Computed values

Q: What does r²SCAN give for MgAu₂Al₂ intermetallic in Pmmn, no. 59 (remark: metallic, and in good metals electrons carry most of the heat)?
A: The Pugh's ductility index (B/G) is 2.46, the longitudinal elastic wave velocity (vl) is 4.29 km s⁻¹, the shear wave velocity is 2.20 km s⁻¹, the average sound velocity is 2.47 km s⁻¹, the Debye characteristic temperature is 280 K and the minimum phonon thermal conductivity is 0.70 W/(m K).